First-principles data

cubic ytterbium dialuminide (Fd-3m, #227); LDA; energy of formation: -0.46 eV per atom
bismite (bismuth oxide), +1.6% (001) biaxial strain, out-of-plane dimension fixed; PBEsol; theoretical smallest direct gap: 2.447 eV [experiment: unstrained Bi2O3 (β, tetragonal, P-421c): band gap 2.58 eV]
rhombohedral Ti3Y4GeO14 (R-3m, #166), N-for-O substitution, Wyckoff site 18h, x = 0.14, y = 0.86, z = 0.69, growth conditions giving the lowest defect formation energy; r²SCAN with HSE06 band edges; formation energy with Fermi level in mid gap: 2.65 eV
monoclinic SnCdK2S4 (C2, #5); r2SCAN; volume: 28.7 Å³ per atom
monoclinic Ti2La6O5S8 (P2_1/m, #11); r2SCAN; mean Bader charge (La): 2.00 e; mean Bader charge (Ti): 2.18 e; mean Bader charge (O): -1.28 e; mean Bader charge (S): -1.24 e
La6NiAl2 (P-62m); r2SCAN; elastic constant (C11): 62.9 GPa; elastic constant (C12): 29.1 GPa; elastic constant (C13): 28.1 GPa; elastic constant (C33): 52.5 GPa; elastic constant (C44): 22.9 GPa
rhombohedral Sn3FeNa3S8 (R-3m, #166); r2SCAN; energy of formation: -0.78 eV per atom
tetragonal TcK2Br5Cl (I4mm, #107); r²SCAN+rVV10; energy above hull: 8 meV/atom; cohesive energy: 3.25 eV/atom; density: 3.82 g/cm³
orthorhombic Pd2Nb (Immm, #71), +3% strain applied along the [100] axis; PBEsol+DMFT; largest lasting moment of a d shell in the paramagnet: 0.137 μB; largest instantaneous moment of a d shell: 1.773 μB; mass enhancement of the quasiparticles: 1.130
orthorhombic Fe14MnSi (Cmmm, #65); r2SCAN; electrons per atom (filled shells, Mn 3d): 5.9; band centre from the Fermi level (filled shells, Mn 3d): -1.74 eV; electrons per atom (filled shells, Fe 3d): 6.8; band centre from the Fermi level (filled shells, Fe 3d): -2.32 eV; electrons per atom (filled shells, Si 3p): 3.3; band centre from the Fermi level (filled shells, Si 3p): -4.45 eV
orthorhombic Sn3Pt2NiCeLa2 (Amm2, #38); r2SCAN; sizes of spin moments (with spin-orbit coupling, Ce): 0.93 μB
rhombohedral Al4AuLaGe2 (R-3m, #166); r2SCAN; resistivity times mean free path along worst axis: 88.5 ×10⁻¹⁶ Ω m²
TbFe6Ge6 (Cmcm); r2SCAN; states at the Fermi level per eV per atom of its element (Tb 5d): 0.44; states at the Fermi level per eV per atom of its element (Fe 3d): 0.47; states at the Fermi level per eV per atom of its element (Ge 4s): 0.033; states at the Fermi level per eV per atom of its element (Ge 4p): 0.15
tetragonal Mn2K2RbF7 (I4/mmm, #139); HSE06; electronic permittivity: 2.11; refractive index: 1.45; birefringence: 0.007; reflectance below the gap: 0.034; electronic polarisability: 12.4 Å³ per formula unit
tetragonal samarium chromate(V) (I4_122, #98); r²SCAN+U; electron density of states mass: 6.1 m_e; effective density of conduction states at 300 K: 3.8e+20 per cm³; distance to the next conduction band of its spin: 0.16 eV; distance to the conduction bottom of the other spin: 0.64 eV; hole mass: 7.4 m_e; hole density of states mass: 11 m_e
triclinic HgCsAsO4 (P-1, #2); r2SCAN; field gradient Vzz (Cs): -6.63 ×10²¹ V/m²; field gradient's asymmetry (Cs): 0.78; quadrupole coupling size (Cs): 0.550 MHz; highest NQR line (Cs): 0.110 MHz; field gradient Vzz (As): -8.04 ×10²¹ V/m²; field gradient's asymmetry (As): 0.94